At the DFT (r2SCAN) level, Al3MnMg2 (#63) shows a magnetic moment per formula unit of 0.00 μB.

According to DFT (r2SCAN), Ni3CoSi8 (#221) has a total magnetic moment of 0.00 μB per formula unit.

According to DFT (r2SCAN), RePtMnO7 (#12) has a net moment per formula unit of 0.00 μB.

At the DFT-PBE level, OsMn (#62) shows a total magnetic moment of 0.00 μB per formula unit.

At the DFT-PBEsol level, Ce2TiAlO6 (P4/mmm) (remark: another spin order may be lower) shows a magnetic moment of 3.00 μB per formula unit.

According to DFT (r2SCAN), PtSr2N2 (#139) has a total magnetic moment of 0.00 μB per formula unit.

At the r2SCAN+rVV10 level, Ba5P3 (#62) (remark: the magnetic order is undecided) shows a net magnetic moment of 0.97 μB/formula unit.

At the r2SCAN+rVV10 level, Rb2CoO3 (C2/m) shows a magnetic moment per formula unit of 0.00 μB.